Calculated properties

r2SCAN+SOC predicts that Ti6AuAs2 (space group #189) has a volume of the unit cell of 148.7 Å³ and a number of formula units Z of 1.
HSE06 predicts that MnRu2Al (space group #166) has a volume of the unit cell (hexagonal axes) of 159.1 Å³ and a number of atoms in the cell of 12.
rev-vdW-DF2 predicts that SO3 (space group #14) has a unit-cell volume of 209.7 Å³ and a number of atoms in the cell of 16.
r2SCAN+U predicts that Fe2OF3 (space group #74) has a cell volume of 277.9 Å³ and a number of atoms in the cell of 24.
PET-OMat-S (machine-learned potential) predicts that CuGaS2 (space group #156) has a unit cell volume of 77.49 Å³ and a number of formula units Z of 1.
r2SCAN gives Fe3Se (space group P4/nmm) a cell volume V (Z = 2) of 126.9 Å³.
r2SCAN gives MgHf2ZrC2N2 (space group I4/mmm) a unit cell volume of 191.8 Å³ and a number of atoms in the cell of 16.
r2SCAN+rVV10 predicts that CuGa5S8 (space group #111) has a unit cell volume (14 atoms) of 283.4 Å³ and a volume per atom of 20.24 Å³.
SCAN gives TaS4 (space group P4/mcc) a volume of the conventional unit cell (Z = 2) of 186.4 Å³.
vdW-DF-cx predicts that cubic La2O3 (space group Ia-3) has a conventional cell volume (80 atoms) of 1445 Å³.
PBEsol gives rock-salt SnS (space group Fm-3m) a cell volume V of 188.8 Å³ and a number of formula units Z of 4.
r2SCAN gives Be5NiN3 (space group #187) a volume of the unit cell (Z = 1) of 71.01 Å³ and a volume per atom of 7.890 Å³.
PET-OMat-S (machine-learned potential) gives rock-salt ThC (space group #225) a cell volume (8 atoms) of 153.3 Å³ and a volume per atom of 19.17 Å³.
SevenNet-l3i5 (machine-learned potential) predicts that YAlSi (space group #109) has a cell volume of 243.9 Å³ and a number of atoms in the cell of 12.
r2SCAN+rVV10 predicts that La3MoAs5 (space group #1) has a cell volume of 1829 Å³ and a number of atoms in the cell of 72.
TPSS gives GaAl2BN4 (space group #156) a volume of the unit cell (Z = 1) of 77.73 Å³ and a volume per atom of 9.716 Å³.
PET-MAD-S 1.6 (machine-learned potential) gives Ca3MgF8 (space group #221) a volume of the unit cell of 150.9 Å³ and a number of formula units Z of 1.
SevenNet-0 (machine-learned potential) gives Ag2Sn (space group #63) (remark: doubtful: it relaxed to a cell whose proportions differ from the given one's by over 8%) a unit cell volume (Z = 4) of 246.4 Å³.
r2SCAN gives fluorite-type SrCl2 (space group Fm-3m) a volume of the conventional unit cell of 342.0 Å³, a number of formula units Z of 4 and a volume per atom of 28.50 Å³.
r2SCAN predicts that ScLaSe3 (space group #11) has a conventional cell volume (10 atoms) of 274.4 Å³.
PET-OMAD-S (machine-learned potential) predicts that Au6GeBi2 (space group #164) has a conventional cell volume of 179.8 Å³ and a number of formula units Z of 1.
PET-OMat-S (machine-learned potential) gives Ca4Fe4P4C3N (space group #107) a conventional cell volume of 455.4 Å³, a number of formula units Z of 2 and a volume per atom of 14.23 Å³.
MACE-MPA-0 (machine-learned potential) predicts that HT-TiPtGe (space group Pnma) has a unit-cell volume of 189.9 Å³ and a number of formula units Z of 4.
r2SCAN gives SrZnOSe (space group P63mc) a unit cell volume (8 atoms) of 165.3 Å³.